Ti3GeC [Cmcm] by r²SCAN -> color coordinate L* 73, a* value 0.00, b* (CIELAB color) -1, CIELAB chroma C* 1
YRu<sub>2</sub> [P6<sub>3</sub>/mmc] by r²SCAN -> color coordinate L* 84, a* value 1, b* (CIELAB color) 3, CIELAB chroma C* 3
ordered Ta<sub>0.5</sub>Nb<sub>0.5</sub>Au<sub>2</sub> [Cmmm] by r²SCAN -> color coordinate L* 76, a* value 11, b* (CIELAB color) 1, CIELAB chroma C* 11
LaNi<sub>2</sub>Al<sub>9</sub> [I4<sub>1</sub>/amd] by r²SCAN -> color coordinate L* 85, a* value -2, b* (CIELAB color) 3, CIELAB chroma C* 4
Sr2Rh4GaGe3 [P-4m2] by r²SCAN -> color coordinate L* 78, a* value 3, b* (CIELAB color) 1, CIELAB chroma C* 3
Sr<sub>2</sub>MgAu [Amm2] by r²SCAN -> color coordinate L* 85, a* value 4, b* (CIELAB color) 2, CIELAB chroma C* 4
Ca4Zn [P-421c] by r²SCAN -> color coordinate L* 88, a* value 1, b* (CIELAB color) 6, CIELAB chroma C* 6
BaSrSb2As2 [Pm] by r²SCAN+rVV10 -> color coordinate L* 75, a* value -1, b* (CIELAB color) 8, CIELAB chroma C* 8
Cr<sub>2</sub>MnZn [P4mm] by r²SCAN -> color coordinate L* 74, a* value 0.00, b* (CIELAB color) -2, CIELAB chroma C* 2
SrAgZn<sub>11</sub> [C2/m] by r²SCAN -> color coordinate L* 89, a* value 0.00, b* (CIELAB color) 0.00, CIELAB chroma C* 1
Fe<sub>12</sub>CoGe<sub>3</sub> [Pm-3m] by r²SCAN -> color coordinate L* 80, a* value -2, b* (CIELAB color) 2, CIELAB chroma C* 2
Zr<sub>3</sub>IrN [Cmcm] by r²SCAN -> color coordinate L* 77, a* value -1, b* (CIELAB color) 7, CIELAB chroma C* 7
ordered CuSe<sub>0.5</sub>S<sub>0.5</sub> [P-4m2] by r²SCAN -> color coordinate L* 89, a* value -1, b* (CIELAB color) 62, CIELAB chroma C* 62
SrAl<sub>2</sub>Sn<sub>2</sub> [P-3m1] by r²SCAN -> color coordinate L* 76, a* value 1, b* (CIELAB color) -7, CIELAB chroma C* 7
Pd<sub>5</sub>Pt<sub>5</sub>Al<sub>2</sub> [C2/m] by r²SCAN -> color coordinate L* 84, a* value 1, b* (CIELAB color) 5, CIELAB chroma C* 5
PuMn<sub>2</sub>Si<sub>2</sub> [I4/mmm] by r²SCAN -> color coordinate L* 76, a* value 1, b* (CIELAB color) 3, CIELAB chroma C* 3
Ag<sub>3</sub>O [P2<sub>1</sub>/m] by r²SCAN -> color coordinate L* 65, a* value 0.00, b* (CIELAB color) 0.00, CIELAB chroma C* 0.00
Cu2HgSnTe2S2 [No. 42] by r²SCAN+rVV10 -> color coordinate L* 63, a* value -1, b* (CIELAB color) 1, CIELAB chroma C* 1
Sc4PdAg [F-43m] by r²SCAN -> color coordinate L* 81, a* value -4, b* (CIELAB color) 10, CIELAB chroma C* 11
Ba2CaGa3Sn4 [P-4m2] by r²SCAN -> color coordinate L* 80, a* value 1, b* (CIELAB color) 2, CIELAB chroma C* 2
Ti<sub>2</sub>MoP<sub>2</sub> [P4/mbm] by r²SCAN -> color coordinate L* 78, a* value 2, b* (CIELAB color) 5, CIELAB chroma C* 5
ScSe [P-6m2] by r²SCAN -> color coordinate L* 63, a* value -2, b* (CIELAB color) 5, CIELAB chroma C* 5
AgZr<sub>4</sub>Se<sub>8</sub> [R-3m] by r²SCAN+rVV10 -> color coordinate L* 68, a* value -3, b* (CIELAB color) 15, CIELAB chroma C* 15
Sc<sub>2</sub>Co<sub>3</sub>Ru [P6<sub>3</sub>/mmc] by r²SCAN -> color coordinate L* 81, a* value 0.00, b* (CIELAB color) 3, CIELAB chroma C* 3
Ba<sub>2</sub>Pt<sub>4</sub>Ge<sub>3</sub>As [P-4m2] by r²SCAN -> color coordinate L* 79, a* value -1, b* (CIELAB color) 16, CIELAB chroma C* 16
Ca2LaY [P4mm] by r²SCAN -> color coordinate L* 83, a* value -1, b* (CIELAB color) 0.00, CIELAB chroma C* 1
Y<sub>4</sub>PdSn<sub>3</sub> [Pmm2] by r²SCAN -> color coordinate L* 71, a* value 2, b* (CIELAB color) 1, CIELAB chroma C* 3
Y<sub>3</sub>InO [P4/nmm] by r²SCAN -> color coordinate L* 77, a* value -2, b* (CIELAB color) 9, CIELAB chroma C* 9
Y5Sc4In4 [I4/m] by r²SCAN -> color coordinate L* 77, a* value 2, b* (CIELAB color) 6, CIELAB chroma C* 6
Ag<sub>2</sub>Ga<sub>3</sub> [Fdd2] by r²SCAN -> color coordinate L* 90, a* value -1, b* (CIELAB color) 1, CIELAB chroma C* 1
Ba<sub>2</sub>In<sub>2</sub>SnBi<sub>4</sub> [C2/m] by r²SCAN+rVV10 -> color coordinate L* 79, a* value -1, b* (CIELAB color) 3, CIELAB chroma C* 3
CaLa<sub>2</sub>Si<sub>6</sub> [P6/mmm] by r²SCAN -> color coordinate L* 81, a* value 2, b* (CIELAB color) 8, CIELAB chroma C* 9